Compound	Space group	Method	Result
P2S7	P21/c	r2SCAN+rVV10	vib. entropy (50 K) 35.1 J/(mol K); vib. entropy (100 K) 87.3 J/(mol K); vib. entropy (200 K) 177.3 J/(mol K); vib. entropy (298 K) 246.6 J/(mol K); vib. entropy (600 K) 387.9 J/(mol K); vib. entropy (1000 K) 498.6 J/(mol K)
Ca2GeO4	Fddd	DFT (r2SCAN)	vib. entropy (50 K) 7.0 J/(mol K); vib. entropy (100 K) 31.5 J/(mol K); vib. entropy (200 K) 88.9 J/(mol K); vib. entropy (298 K) 137.9 J/(mol K); vib. entropy (600 K) 242.9 J/(mol K); vib. entropy (1000 K) 328.3 J/(mol K)
Sr3In3Sn	C2/m	DFT (r2SCAN)	distance to the convex hull 99 meV/atom; E_coh per atom 2.84 eV/atom; density of states at the Fermi level 0.42 per eV per atom; unrenormalised electronic heat capacity coefficient 7.00 mJ/(mol K²); density 5.12 g/cm³; SOC-corrected formation energy -0.581 eV/atom
Nb3VNi2	Fmm2	r2SCAN, quasi-harmonic to first order, at constant pressure, with the electrons' part, if any	r2SCAN-calculated heat capacity Cp at 300 K 145.8 J/(mol K)
Fe4CoGa5	P4/mmm	PBEsol+DMFT	electronic specific heat coefficient 54.40 mJ/(mol K²)
SrCu	P63/mmc	r2SCAN+rVV10	CV at 50 K 24.2 J/(mol K); CV at 100 K 40.2 J/(mol K); CV at 200 K 47.2 J/(mol K); CV at 298 K 48.6 J/(mol K); CV at 600 K 49.6 J/(mol K); CV at 1000 K 49.8 J/(mol K)
Ba4Ga3Si	Pmm2	DFT (r2SCAN)	distance to the convex hull 35 meV/atom; E_coh per atom 3.14 eV/atom; density of states at the Fermi level 0.40 per eV per atom; unrenormalised electronic heat capacity coefficient 7.60 mJ/(mol K²); density 4.69 g/cm³
Y3Fe2Ge3	Cmcm	DFT (r2SCAN)	distance to the convex hull 77 meV/atom; E_coh per atom 4.82 eV/atom; density of states at the Fermi level 0.46 per eV per atom; unrenormalised electronic heat capacity coefficient 8.72 mJ/(mol K²); density 6.24 g/cm³